Simulation summary

According to DFT (r2SCAN), ZrSnGe2O7 [C2] has a convex hull distance ΔE_hull of 94 meV atom⁻¹, a cohesive energy (E_coh) of 5.52 eV per atom, a density ρ of 5.16 g/cm^3 and a formation enthalpy with spin-orbit coupling of -2.188 eV per atom. At the r2SCAN+rVV10 level, triclinic C16H26Cl2CoN2O2 [P-1, #2] shows a convex hull distance ΔE_hull of 126 meV atom⁻¹, a cohesive energy (E_coh) of 4.49 eV per atom and a density ρ of 1.55 g/cm^3. At the r2SCAN+rVV10 level, triclinic C10H20CaN2O8S2 [P-1, #2] shows a convex hull distance ΔE_hull of 114 meV atom⁻¹, a cohesive energy (E_coh) of 4.49 eV per atom and a density ρ of 1.72 g/cm^3. According to r2SCAN+rVV10, rhombohedral K3Np3HfS8 [R-3m, #166] has a convex hull distance ΔE_hull of 9 meV atom⁻¹, a cohesive energy (E_coh) of 5.17 eV per atom, a density ρ of 5.06 g/cm^3 and a formation enthalpy with spin-orbit coupling of -1.847 eV per atom. At the r2SCAN+rVV10 level, orthorhombic stannous bromide [Pnma, #62] shows a convex hull distance ΔE_hull of 0.0 meV atom⁻¹, a cohesive energy (E_coh) of 2.98 eV per atom, a density ρ of 4.95 g/cm^3 and a formation enthalpy with spin-orbit coupling of -0.820 eV per atom. Measurements on SnBr2 (Pnma) find a cohesive energy of 2.71 eV per atom (heats of formation), a density of 4.923 g/cm³ and a formation enthalpy of -0.919 eV/atom (single crystal, 298 K). According to DFT (r2SCAN), monoclinic K2CeO3 [C2/m, #12] has a convex hull distance ΔE_hull of 0.0 meV atom⁻¹, a cohesive energy (E_coh) of 5.01 eV per atom and a density ρ of 4.21 g/cm^3. At the DFT (r2SCAN) level, orthorhombic elemental silicon [Cmcm, #63] shows a convex hull distance ΔE_hull of 130 meV atom⁻¹, a cohesive energy (E_coh) of 4.54 eV per atom and a density ρ of 2.00 g/cm^3. Measurements on Si (phase not stated) find a cohesive energy of 4.68 eV per atom (heat of atomisation) and a density of 2.33 g/cm³ (p+ diffused layer). At the DFT (r2SCAN) level, SrZnTi2O6 [C2/c] shows a convex hull distance ΔE_hull of 69 meV atom⁻¹, a cohesive energy (E_coh) of 5.96 eV per atom and a density ρ of 3.95 g/cm^3. According to DFT (r2SCAN), monoclinic LiBrF4 [C2/c, #15] has a convex hull distance ΔE_hull of 0.0 meV atom⁻¹, a cohesive energy (E_coh) of 2.76 eV per atom and a density ρ of 3.22 g/cm^3. According to DFT (r2SCAN), tetragonal K2SrHfH8 [I-4, #82] has a convex hull distance ΔE_hull of 58 meV atom⁻¹, a cohesive energy (E_coh) of 2.81 eV per atom, a density ρ of 3.42 g/cm^3 and a formation enthalpy with spin-orbit coupling of -0.432 eV per atom. At the r2SCAN+rVV10 level, CsCd2NpBr8 [P-3] shows a convex hull distance ΔE_hull of 90 meV atom⁻¹, a cohesive energy (E_coh) of 3.13 eV per atom, a density ρ of 4.87 g/cm^3 and a formation enthalpy with spin-orbit coupling of -1.425 eV per atom. According to r2SCAN+rVV10, triclinic KHg2RuCl8 [P-1, #2] has a convex hull distance ΔE_hull of 18 meV atom⁻¹, a cohesive energy (E_coh) of 2.71 eV per atom, a density ρ of 4.24 g/cm^3 and a formation enthalpy with spin-orbit coupling of -1.071 eV per atom. According to r2SCAN+rVV10, tetragonal LaPuO2I2 [P4mm, #99] has a convex hull distance ΔE_hull of 7 meV atom⁻¹, a cohesive energy (E_coh) of 5.66 eV per atom, a density ρ of 7.24 g/cm^3 and a formation enthalpy with spin-orbit coupling of -2.885 eV per atom. At the r2SCAN+rVV10 level, Fr3MgH5 [I4/mcm] shows a convex hull distance ΔE_hull of 0.0 meV atom⁻¹, a density ρ of 5.17 g/cm^3 and a formation enthalpy with spin-orbit coupling of -0.303 eV per atom. At the r2SCAN+rVV10 level, monoclinic C2H4N2O2 [P2_1/c, #14] shows a convex hull distance ΔE_hull of 459 meV atom⁻¹, a cohesive energy (E_coh) of 4.23 eV per atom and a density ρ of 1.68 g/cm^3. According to r2SCAN+rVV10, tetragonal Fr2AgCl4 [P4/mmm, #123] has a convex hull distance ΔE_hull of 81 meV atom⁻¹, a density ρ of 4.20 g/cm^3 and a formation enthalpy with spin-orbit coupling of -1.554 eV per atom. According to DFT (r2SCAN), hexagonal Cs2TiGe3O9 [P6_3/m, #176] has a convex hull distance ΔE_hull of 0.0 meV atom⁻¹, a cohesive energy (E_coh) of 5.11 eV per atom and a density ρ of 4.77 g/cm^3. According to DFT (r2SCAN), monoclinic K3NaPb2O6 [C2/m, #12] has a convex hull distance ΔE_hull of 0.0 meV atom⁻¹, a cohesive energy (E_coh) of 3.64 eV per atom, a density ρ of 5.88 g/cm^3 and a formation enthalpy with spin-orbit coupling of -1.404 eV per atom. At the DFT (r2SCAN) level, tetragonal LiCaNb2O6F [I-4m2, #119] shows a convex hull distance ΔE_hull of 71 meV atom⁻¹, a cohesive energy (E_coh) of 6.20 eV per atom and a density ρ of 3.99 g/cm^3. At the DFT (r2SCAN) level, trigonal KAgSeF6 [P312, #149] shows a convex hull distance ΔE_hull of 101 meV atom⁻¹, a cohesive energy (E_coh) of 3.18 eV per atom and a density ρ of 3.53 g/cm^3. At the r2SCAN+rVV10 level, monoclinic RbKAs2S4 [C2, #5] shows a convex hull distance ΔE_hull of 44 meV atom⁻¹, a cohesive energy (E_coh) of 3.26 eV per atom and a density ρ of 2.87 g/cm^3. According to DFT (r2SCAN), rhombohedral Ba7Nb(BO3)6 [R-3, #148] has a convex hull distance ΔE_hull of 9 meV atom⁻¹, a cohesive energy (E_coh) of 6.40 eV per atom and a density ρ of 4.89 g/cm^3. At the r2SCAN+rVV10 level, monoclinic Rb2NdPuTe4 [P2/m, #10] (remark: 4f levels left out) shows a convex hull distance ΔE_hull of 0.0 meV atom⁻¹, a density ρ of 5.73 g/cm^3 and a net magnetic moment excluding 4f moments of 0.00 μB per formula unit. At the r2SCAN+rVV10 level, trigonal calcium perrhenate [P-3m1, #164] shows a convex hull distance ΔE_hull of 0.0 meV atom⁻¹, a cohesive energy (E_coh) of 5.89 eV per atom, a density ρ of 5.29 g/cm^3 and a formation enthalpy with spin-orbit coupling of -2.149 eV per atom. Experiment gives CaRe2O8 (phase not stated) a density of 4.94 g/cm³.